First-principles data

| compound | symmetry | functional | remark | result |
|---|---|---|---|---|
| SrCa2AsBr3 | P4/mmm | PET-OMat-S (machine-learned potential) | - | unit cell volume 225.2 Å³; number of formula units Z 1 |
| HfRu3AlN3 | P-6m2 | r²SCAN | - | unit cell volume 188.0 Å³; number of atoms in the cell 16 |
| Zr2Al | I4/mcm | HSE06 | - | unit cell volume (12 atoms) 251.7 Å³ |
| BaWS4 | I41/a | r²SCAN | - | unit cell volume (24 atoms) 692.6 Å³ |
| VRhIr2 | Ama2 | r²SCAN | - | unit cell volume (Z = 4) 218.4 Å³ |
| Ba2Cd2Bi3 | C2/m | r2SCAN+rVV10 | - | unit cell volume 994.8 Å³; number of formula units Z 4 |
| BaMg2BiAs | C2/m | PBEsol | - | unit cell volume (20 atoms) 593.8 Å³; volume per atom 29.69 Å³ |
| Mn6Pd7Ge5 | Imm2 | r²SCAN | - | unit cell volume (36 atoms) 550.4 Å³ |
| CoCu4In7 | Cmm2 | PBEsol | - | unit cell volume (24 atoms) 435.2 Å³ |
| Ba5Zr2P3 | P21/c | r²SCAN | - | unit cell volume (Z = 4) 1686 Å³ |
| Ni2Cu3 | Immm | r²SCAN | doubtful | unit cell volume (Z = 2) 110.4 Å³ |
| MoRu2Ni2 | I4mm | PBEsol | - | unit cell volume (10 atoms) 125.9 Å³ |
| AlSb | F-43m | MACE-MPA-0 (machine-learned potential) | - | unit cell volume (8 atoms) 239.3 Å³ |
| BaCuSi | P63/mmc | r²SCAN | - | unit cell volume (6 atoms) 150.7 Å³ |
| ScTiIr2 | Cmmm | PBEsol | - | unit cell volume 123.0 Å³; number of atoms in the cell 8 |
| CeB2C | Pmma | r²SCAN | - | unit cell volume 94.32 Å³; number of formula units Z 2; volume per atom 11.79 Å³ |
| Cu2FeSnS4 (CFTS) | Fmm2 | SevenNet-l3i5 (machine-learned potential) | - | unit cell volume (32 atoms) 641.0 Å³ |
| PtAl2 (platinum dialuminide) | P4/mmm | revPBE | - | unit cell volume 54.30 Å³; number of atoms in the cell 3 |
| Ru2Zn2Ge | P4/mbm | r²SCAN | - | unit cell volume (Z = 2) 149.8 Å³ |
| CaIn2PbBr6 | R3 | PET-OMat-S (machine-learned potential) | - | unit cell volume (hexagonal axes) 1144 Å³; number of atoms in the cell 30 |
| NaLiV2S4 | P-3m1 | r²SCAN | - | unit cell volume 123.1 Å³; number of formula units Z 1; volume per atom 15.38 Å³ |
| SrCuGe3 | I4mm | r²SCAN | - | unit cell volume (Z = 2) 199.6 Å³ |
| Mg5Tc2N8 | Pc | r²SCAN | - | unit cell volume (Z = 2) 402.3 Å³ |
| Tl2PbRh2O6 | C2/m | r²SCAN | - | unit cell volume 340.6 Å³; number of formula units Z 2 |